antifluorite lithium sulphide (Fm3̄m, no. 225); r2SCAN+D4; unit-cell volume (Z = 4): 182.4 Å³
Zn₂ScSn (P4/mmm, no. 123); SOGGA; unit-cell volume (Z = 1): 70.47 Å³
Pd₃Bi (Pmmn, no. 59); r2SCAN+rVV10; unit-cell volume (Z = 2): 136.0 Å³
Cs₃NaAu₄ (Pm3̄m, no. 221); PET-MAD-S 1.6 (machine-learned potential); unit-cell volume: 334.9 Å³; number of formula units Z: 1; volume per atom: 41.86 Å³
AgBGeS₄ (I4̄, no. 82); PET-MAD-S 1.6 (machine-learned potential); unit-cell volume: 280.9 Å³; number of atoms in the cell: 14; volume per atom: 20.06 Å³
double perovskite strontium aluminum tantalate (Fm3̄m, no. 225); GGA-PBEsol; unit-cell volume (40 atoms): 468.8 Å³
LuScNb₂O₈ (I4̄m2, no. 119); MACE-MPA-0 (machine-learned potential); unit-cell volume: 334.4 Å³; number of formula units Z: 2
K₃EuBi₂S₆ (C2/m, no. 12); GGA-PBEsol; unit-cell volume: 636.0 Å³; number of atoms in the cell: 24; volume per atom: 26.50 Å³